First-principles data

CaZr(SO<sub>4</sub>)<sub>3</sub> (R3c); r2SCAN meta-GGA (remark: signs depend on the cell's orientation); piezoelectric coefficient e15 0.02 C/m2; piezoelectric coefficient e22 0.06 C/m2; piezoelectric coefficient e31 0.07 C/m2; piezoelectric coefficient e33 0.11 C/m2